Simulation summary

According to HSE06 hybrid DFT, the (110) surface of Fe5Co3PtNi (P4mm) (7.7 Å film) has a magnetic moment per atom of 2.31 μB/atom.
At the r2SCAN+U level, Cu3Ni4ZrO12 (Im-3) shows a magnetic moment per atom of 0.25 μB/atom.